Calculated properties

crystal  space group  case  theory  remark  emission FWHM at 300 K for hole capture in charge state 0 [eV]
TiSnO$_4$  I4$_1$md, tetragonal  H interstitial (H$_{\mathrm{i}}$)  r²SCAN with HSE06 band edges  further charges may be stable  0.62